Calculated properties

With r²SCAN+rVV10, we obtain for Y4Nb3O12(AsO4) [C2] a net moment of 0.00 μB/atom. With G0W0 with spin-orbit coupling, we obtain for RaBaNH [R-3m, no. 166] a theoretical band gap of 2.17 eV. With r²SCAN, we obtain for Be5In2S8 [P2/m, no. 10] a net moment of 0.00 μB/atom. With r²SCAN, we obtain for BaCuTiS3 [Cmcm] a bulk modulus of 68 GPa.